Calculated properties

Formula & Symmetry & Method & Result \\
\hline
hexagonal Hf$_2$TeSe & P$\bar{6}$m2, no. 187 & r²SCAN & unit cell volume 85.28 Å³; number of atoms in the cell 4 \\
cubic CdTe & - & r2SCAN+rVV10 & volume of the conventional unit cell 277.2 Å³; number of atoms in the cell 8 \\
Cr2Te4O11 & P21/c & r2SCAN+U & unit-cell volume 514.8 Å³; number of formula units Z 2 \\
orthorhombic intermetallic MnPd$_5$Ni$_6$ & Pmm2, no. 25 & MACE-MPA-0 (machine-learned potential) & conventional cell volume (Z = 1) 157.9 Å³ \\
tetragonal Ga$_4$NPAs$_2$ & P$\bar{4}$m2, no. 115 & r²SCAN & conventional cell volume 150.5 Å³; number of formula units Z 1 \\
monoclinic Ga$_2$Cs$_2$As$_2$O & C2/m, no. 12 & SCAN+rVV10 & conventional cell volume (Z = 2) 366.6 Å³; volume per atom 26.18 Å³ \\
Bi-IV & - & HSE & volume of the unit cell 505.1 Å³; number of atoms in the cell 16 \\
monoclinic lutetium ruthenium oxide Lu$_2$RuO$_5$ & C2/m, no. 12 & r²SCAN & unit cell volume (32 atoms) 399.7 Å³ \\
rock salt ZnO & - & r²SCAN & unit cell volume 77.71 Å³; number of atoms in the cell 8; volume per atom 9.713 Å³ \\
orthorhombic sodium aluminum oxide Na$_5$AlO$_4$ & Pmmn, no. 59 & r²SCAN & unit cell volume 271.2 Å³; number of formula units Z 2 \\
rhombohedral cesium scandium selenide CsScSe$_2$ & R$\bar{3}$m, no. 166 & r2SCAN-L & volume of the conventional unit cell (hexagonal axes) 349.4 Å³; number of formula units Z 3 \\
rhombohedral Al$_4$P$_3$Bi & R3m, no. 160 & r²SCAN & volume of the conventional unit cell (hexagonal axes, Z = 3) 551.8 Å³ \\
rhombohedral Al$_2$Ga$_2$As$_3$Sb & R3m, no. 160 & MS2 & conventional cell volume (hexagonal axes) 583.3 Å³; number of formula units Z 3 \\
orthorhombic intermetallic FeCo$_3$ & Pmm2, no. 25 & EAM (force field) & unit cell volume (4 atoms) 44.72 Å³ \\
Cd3ZnSTe3 & P3m1 & HISS+SOC & cell volume V 245.0 Å³; number of atoms in the cell 8; volume per atom 30.63 Å³ \\
cubic intermetallic CrMn$_2$Pt & Fm$\bar{3}$m, no. 225 & PET-OMat-S (machine-learned potential) & unit cell volume (Z = 4) 225.0 Å³ \\
Ce4AuZnCu2 & Pmmm & GGA-PBE & unit-cell volume (8 atoms) 172.9 Å³ \\
Sr-åkermanite (MgSr$_2$Si$_2$O$_7$) & P$\bar{4}$2$_1$m, no. 113 & BEEF-vdW & unit cell volume (24 atoms) 344.9 Å³ \\
tetragonal intermetallic Sc$_2$MnNi$_9$ & P4/mmm, no. 123 & r²SCAN & unit-cell volume 144.1 Å³; number of atoms in the cell 12 \\
cubic lanthanum copper antimonide La$_3$Cu$_3$Sb$_4$ & I$\bar{4}$3d, no. 220 & HSE & volume of the unit cell 963.6 Å³; number of formula units Z 4; volume per atom 24.09 Å³ \\
monoclinic intermetallic Nb$_2$Ni$_7$ & C2/m, no. 12 & GGA-PBEsol & unit cell volume 211.1 Å³; number of atoms in the cell 18 \\
tetragonal HfBi$_2$Cu$_2$O$_4$Se$_2$ & I4/mmm, no. 139 & GGA-PBEsol & cell volume 330.4 Å³; number of formula units Z 2; volume per atom 15.02 Å³ \\
orthorhombic cesium nickel oxide Cs$_2$NiO$_3$ & Cmcm, no. 63 & r2SCAN+U & unit cell volume 460.8 Å³; number of formula units Z 4 \\
tetragonal potassium copper arsenide KCu$_4$As$_3$ & P4/mmm, no. 123 & r²SCAN & unit cell volume (Z = 1) 150.9 Å³ \\
hexagonal intermetallic Zr$_2$Fe$_3$Ga & P6$_3$/mmc, no. 194 & GGA-PBE & unit cell volume (Z = 2) 178.6 Å³ \\
tetragonal intermetallic YbGa$_4$ & I4/mmm, no. 139 & r²SCAN & unit cell volume 193.6 Å³; number of formula units Z 2; volume per atom 19.36 Å³ \\
monoclinic Sn$_3$STe$_2$ & Cm, no. 8 & N12 & volume of the unit cell 354.7 Å³; number of formula units Z 2 \\
ZnAu2O4 & I41/amd & HSE06+D3 & unit-cell volume 385.8 Å³; number of formula units Z 4; volume per atom 13.78 Å³ \\
RhF3 & R-3c & SevenNet-0 (machine-learned potential) & cell volume V (hexagonal axes, Z = 6) 312.5 Å³ \\
melilite-type Ga$_2$Sr$_2$GeO$_7$ & - & r2SCAN+rVV10 & volume of the unit cell 343.7 Å³; number of formula units Z 2 \\
orthorhombic GaCuLaBaO$_5$ & Fmm2, no. 42 & r²SCAN & unit cell volume (72 atoms) 979.2 Å³ \\
orthorhombic YTeO$_6$N & Cmce, no. 64 & r2SCAN+rVV10 & unit cell volume (Z = 8) 1025 Å³ \\